With r2SCAN+SOC, we obtain for Ag4Cu3 (C2/m) a unit cell volume (14 atoms) of 207.4 Å³. With r²SCAN, we obtain for BaRh$_2$Cd (R$\bar{3}$m) a unit cell volume (hexagonal axes) of 305.8 Å³, a number of atoms in the cell of 12 and a volume per atom of 25.49 Å³. With PET-OMat-S (machine-learned potential), we obtain for Pb$_3$ZnSTe$_3$ (R3m) a unit cell volume (hexagonal axes) of 941.1 Å³, a number of atoms in the cell of 24 and a volume per atom of 39.21 Å³. With GGA-PBEsol, we obtain for AgCu$_2$MnSe$_4$ (Aem2) a unit cell volume of 675.3 Å³ and a number of formula units Z of 4. Calculations on Li$_4$Ni$_2$GaGe$_2$ (P3m1) with r²SCAN yield a unit cell volume of 112.7 Å³ and a number of formula units Z of 1. With r²SCAN, we obtain for Cs$_2$SnH$_2$Cl$_4$ (C2/m) a unit cell volume (18 atoms) of 539.6 Å³. Calculations on CoNiAl$_2$ (Imm2) with MACE-MPA-0 (machine-learned potential) yield a unit cell volume (Z = 6) of 283.5 Å³ and a volume per atom of 11.81 Å³. With GGA-PBEsol, we obtain for orthorhombic AgAlO$_2$ a unit cell volume (Z = 4) of 200.9 Å³. Calculations on Al$_4$AsP$_3$ (Cm) with PET-OMat-S (machine-learned potential) yield a unit cell volume (16 atoms) of 344.0 Å³. With r²SCAN, we obtain for TiTaO4 (Cmmm) a unit cell volume (36 atoms) of 406.1 Å³. Calculations on orthorhombic GaNaTe₂ (#33) with r2SCANh yield a unit cell volume (16 atoms) of 546.1 Å³. Calculations on ZnBe$_2$N$_2$ (I4/mmm) with HSE yield a unit cell volume (Z = 2) of 100.7 Å³.